## Ru2O3 [Pbcn]
DFT (r2SCAN) results
volume of the conventional unit cell (20 atoms): 201.2 Å³
volume per atom: 10.06 Å³

## trigonal CsYW2O8 [P-3m1]
hybrid DFT (HSE06) results
volume of the conventional unit cell: 264.9 Å³
number of formula units Z: 1